{"compound": "CoNiSe3", "space_group": "R-3, rhombohedral", "method": "r²SCAN", "cell volume (hexagonal axes, Z = 6) [Å³]": 507.5, "volume per atom [Å³]": 16.92}
{"compound": "η-TiNi3", "space_group": "P63/mmc, hexagonal", "method": "BEEF-vdW", "cell volume (16 atoms) [Å³]": 190.9}